Simulation summary

At the DFT-r2SCAN level, PrCo3P2 (space group No. 59) shows a unit cell volume of 499.0 Å³ and a number of formula units Z of 6.

According to r2SCAN+U, BaMnSi2O6 (space group No. 31) has a unit cell volume (20 atoms) of 304.8 Å³.